DFT results

r2SCAN+U run on Sr2MnHfO6 (strontium manganese hafnium oxide) in C2/m finished: average Bader volume per Sr atom = 15.7 Å³, average Bader volume per Mn atom = 6.5 Å³, average Bader volume per Hf atom = 9.5 Å³, average Bader volume per O atom = 12.6 Å³
r2SCAN+U run on NaNiAsO4 in R-3 finished: average Bader volume per Na atom = 9.6 Å³, average Bader volume per Ni atom = 8.4 Å³, average Bader volume per As atom = 7.8 Å³, average Bader volume per O atom = 15.4 Å³
r2SCAN run on Ti6NiAl2 intermetallic in P-62m finished: average Bader volume per Ti atom = 13.1 Å³, average Bader volume per Ni atom = 20.6 Å³, average Bader volume per Al atom = 22.9 Å³
r2SCAN+rVV10 run on C8H12Br4CuN6 in P2_1/c finished: average Bader volume per Cu atom = 12.2 Å³, average Bader volume per C atom = 8.5 Å³, average Bader volume per N atom = 14.1 Å³, average Bader volume per H atom = 4.2 Å³, average Bader volume per Br atom = 35.3 Å³
r2SCAN run on LaCu6Al5 in Fddd finished: average Bader volume per La atom = 21.2 Å³, average Bader volume per Cu atom = 17.2 Å³, average Bader volume per Al atom = 10.7 Å³
r2SCAN run on Rh3Pt2B2 (rhodium platinum boride) in C2/m finished: average Bader volume per Rh atom = 13.8 Å³, average Bader volume per Pt atom = 16.4 Å³, average Bader volume per B atom = 5.9 Å³
r2SCAN+U run on Rb2PbNiF6 (rubidium lead nickel fluoride) in Fm-3m finished: average Bader volume per Rb atom = 25.6 Å³, average Bader volume per Pb atom = 20.1 Å³, average Bader volume per Ni atom = 8.7 Å³, average Bader volume per F atom = 15.3 Å³
r2SCAN run on Zr(C2O4)(OH)2 in C2/c finished: average Bader volume per Zr atom = 9.7 Å³, average Bader volume per H atom = 1.8 Å³, average Bader volume per C atom = 5.0 Å³, average Bader volume per O atom = 14.8 Å³
r2SCAN run on C15 LuFe2 in Fd-3m finished: average Bader volume per Lu atom = 14.6 Å³, average Bader volume per Fe atom = 16.2 Å³
r2SCAN run on Zr2WMn3 in R-3m finished: average Bader volume per Zr atom = 14.7 Å³, average Bader volume per W atom = 21.1 Å³, average Bader volume per Mn atom = 15.3 Å³
r2SCAN run on full-Heusler Fe2ZrSi finished: average Bader volume per Fe atom = 12.6 Å³, average Bader volume per Zr atom = 11.7 Å³, average Bader volume per Si atom = 14.2 Å³
r2SCAN run on InBF4 in Pnma finished: average Bader volume per In atom = 28.2 Å³, average Bader volume per B atom = 1.0 Å³, average Bader volume per F atom = 15.6 Å³
r2SCAN run on BaCuUS4 (barium copper uranium sulfide) in P2_1/m finished: average Bader volume per Ba atom = 26.0 Å³, average Bader volume per Cu atom = 12.1 Å³, average Bader volume per U atom = 19.2 Å³, average Bader volume per S atom = 25.7 Å³
r2SCAN run on Sc6VBi2 intermetallic in P-62m finished: average Bader volume per Sc atom = 15.0 Å³, average Bader volume per V atom = 41.0 Å³, average Bader volume per Bi atom = 41.9 Å³
r2SCAN run on YIrIn4 intermetallic in Pmma finished: average Bader volume per Y atom = 18.2 Å³, average Bader volume per Ir atom = 24.3 Å³, average Bader volume per In atom = 23.3 Å³
r2SCAN+rVV10 run on Fr2NaLaCl6 (francium sodium lanthanum chloride) in Fm-3m finished: average Bader volume per Fr atom = 44.3 Å³, average Bader volume per Na atom = 8.6 Å³, average Bader volume per La atom = 20.1 Å³, average Bader volume per Cl atom = 35.0 Å³
r2SCAN run on Ce3In5 in Cmcm finished: average Bader volume per Ce atom = 24.6 Å³, average Bader volume per In atom = 30.7 Å³
r2SCAN+U+rVV10 run on Cu2Mg2(PO4)2(OH)2·5H2O in C2/c finished: average Bader volume per Cu atom = 10.0 Å³, average Bader volume per Mg atom = 4.6 Å³, average Bader volume per H atom = 1.7 Å³, average Bader volume per P atom = 2.8 Å³, average Bader volume per O atom = 15.4 Å³
r2SCAN run on MgP4O11 in P2_1/c finished: average Bader volume per Mg atom = 4.6 Å³, average Bader volume per P atom = 2.9 Å³, average Bader volume per O atom = 16.7 Å³
r2SCAN run on TlY(CO3)2 in C2/c finished: average Bader volume per Tl atom = 27.8 Å³, average Bader volume per Y atom = 12.2 Å³, average Bader volume per C atom = 3.0 Å³, average Bader volume per O atom = 14.8 Å³
r2SCAN run on CuAgZnAl in P4mm finished: average Bader volume per Cu atom = 15.8 Å³, average Bader volume per Ag atom = 18.9 Å³, average Bader volume per Zn atom = 12.8 Å³, average Bader volume per Al atom = 9.3 Å³
r2SCAN+U run on KCu2InF8 (potassium copper indium fluoride) in I422 finished: average Bader volume per K atom = 16.8 Å³, average Bader volume per Cu atom = 10.7 Å³, average Bader volume per In atom = 10.6 Å³, average Bader volume per F atom = 13.2 Å³
r2SCAN run on Ca8Mg2Ir intermetallic in C2/m finished: average Bader volume per Ca atom = 20.5 Å³, average Bader volume per Mg atom = 70.3 Å³, average Bader volume per Ir atom = 65.5 Å³
r2SCAN run on Ba2Ti11O24 (barium titanium oxide) in P1 finished: average Bader volume per Ba atom = 25.6 Å³, average Bader volume per Ti atom = 6.9 Å³, average Bader volume per O atom = 13.4 Å³